Calculated properties

Formula, Symmetry, Method, Result
Tl2NiTiO6, "C2/m, no. 12", r2SCAN+U shifted to the HSE06 gap, static index of refraction (electronic only) 2.50; electronic part of the relative permittivity (ε_el) 6.25; refractive index n (λ = 589 nm) 2.75; static electronic birefringence 0.188; double refraction for 589 nm light 0.203; direct absorption edge (α = 1 μm⁻¹) 2.24 eV
La2NCl2F, "Ibam, no. 72", r2SCAN shifted to the HSE06 gap, static index of refraction (electronic only) 2.05; electronic part of the relative permittivity (ε_el) 4.20; refractive index n (λ = 589 nm) 2.10; static electronic birefringence 0.065; double refraction for 589 nm light 0.075; Abbe number (ν_d) 28
C13H13ClCuN2O2, "P-1, no. 2", r2SCAN+rVV10 shifted to the HSE06 gap, static index of refraction (electronic only) 1.96; electronic part of the relative permittivity (ε_el) 3.84; refractive index n (λ = 589 nm) 2.17; static electronic birefringence 0.655; double refraction for 589 nm light 1.010; direct absorption edge (α = 1 μm⁻¹) 2.41 eV
Aurivillius-phase SrBi4Ti4O15, "Cmc21, no. 36", r2SCAN shifted to the HSE06 gap + spin-orbit coupling, static index of refraction (electronic only) 2.36; electronic part of the relative permittivity (ε_el) 5.58; refractive index n (λ = 589 nm) 2.45; static electronic birefringence 0.061; double refraction for 589 nm light 0.073; Abbe number (ν_d) 21
Ba3AgNbS6, R-3c, r2SCAN+rVV10 shifted to the HSE06 gap, static index of refraction (electronic only) 2.78; electronic part of the relative permittivity (ε_el) 7.74; refractive index n (λ = 589 nm) 3.51; static electronic birefringence 0.249; double refraction for 589 nm light 0.143; direct absorption edge (α = 1 μm⁻¹) 1.60 eV
In2Te5, "I4/m, no. 87", r2SCAN+rVV10 shifted to the HSE06 gap, static index of refraction (electronic only) 3.55; electronic part of the relative permittivity (ε_el) 12.6; refractive index n (λ = 589 nm) 4.85; static electronic birefringence 0.705; double refraction for 589 nm light 1.522; direct absorption edge (α = 1 μm⁻¹) 1.62 eV
Fr2RbAmF6, "R-3m, no. 166", r2SCAN shifted to the HSE06 gap, static index of refraction (electronic only) 1.48; electronic part of the relative permittivity (ε_el) 2.20; refractive index n (λ = 589 nm) 1.49; static electronic birefringence 0.006; double refraction for 589 nm light 0.006; Abbe number (ν_d) 89
Pr5C2Br8, P-1, r2SCAN+rVV10 shifted to the HSE06 gap, static index of refraction (electronic only) 2.73; electronic part of the relative permittivity (ε_el) 7.48; refractive index n (λ = 589 nm) 2.36; static electronic birefringence 0.593; double refraction for 589 nm light 2.103; direct absorption edge (α = 1 μm⁻¹) 0.89 eV
YCuW2O8, "P2/c, no. 13", r2SCAN shifted to the HSE06 gap, static index of refraction (electronic only) 2.39; electronic part of the relative permittivity (ε_el) 5.70; refractive index n (λ = 589 nm) 2.70; static electronic birefringence 0.337; double refraction for 589 nm light 0.548; direct absorption edge (α = 1 μm⁻¹) 2.33 eV
Sr4BiNTe, "I4mm, no. 107", r2SCAN shifted to the HSE06 gap + spin-orbit coupling, static index of refraction (electronic only) 2.62; electronic part of the relative permittivity (ε_el) 6.89; refractive index n (λ = 589 nm) 3.04; static electronic birefringence 0.073; double refraction for 589 nm light 0.137; direct absorption edge (α = 1 μm⁻¹) 1.51 eV
Li2(OH)I, "Pnma, no. 62", r2SCAN shifted to the HSE06 gap + spin-orbit coupling, static index of refraction (electronic only) 1.68; electronic part of the relative permittivity (ε_el) 2.81; refractive index n (λ = 589 nm) 1.71; static electronic birefringence 0.050; double refraction for 589 nm light 0.053; Abbe number (ν_d) 31
Rb2Ge3P3, "C2/m, no. 12", r2SCAN+rVV10 shifted to the HSE06 gap, static index of refraction (electronic only) 2.75; electronic part of the relative permittivity (ε_el) 7.56; refractive index n (λ = 589 nm) 3.13; static electronic birefringence 0.281; double refraction for 589 nm light 0.355; direct absorption edge (α = 1 μm⁻¹) 2.27 eV
Y4C3, "I-43d, no. 220", r2SCAN shifted to the HSE06 gap, static index of refraction (electronic only) 3.53; electronic part of the relative permittivity (ε_el) 12.5; refractive index n (λ = 589 nm) 4.27; direct absorption edge (α = 1 μm⁻¹) 1.15 eV; computed onset energy in excess of the band gap E_g 0.01 eV; direct absorption edge (α = 10 μm⁻¹) 1.89 eV
LiUI6, "P-31m, no. 162", r2SCAN+rVV10 shifted to the HSE06 gap, static index of refraction (electronic only) 2.29; electronic part of the relative permittivity (ε_el) 5.23; refractive index n (λ = 589 nm) 2.74; static electronic birefringence 0.044; double refraction for 589 nm light 0.412; direct absorption edge (α = 1 μm⁻¹) 1.82 eV
AlVO3, "P21/m, no. 11", r2SCAN+U shifted to the HSE06 gap, static index of refraction (electronic only) 1.89; electronic part of the relative permittivity (ε_el) 3.56; refractive index n (λ = 589 nm) 1.92; static electronic birefringence 0.084; double refraction for 589 nm light 0.094; Abbe number (ν_d) 33
C42H18F8O4, P-1, r2SCAN+rVV10 shifted to the HSE06 gap, static index of refraction (electronic only) 2.06; electronic part of the relative permittivity (ε_el) 4.23; refractive index n (λ = 589 nm) 2.14; static electronic birefringence 0.733; double refraction for 589 nm light 1.423; direct absorption edge (α = 1 μm⁻¹) 1.66 eV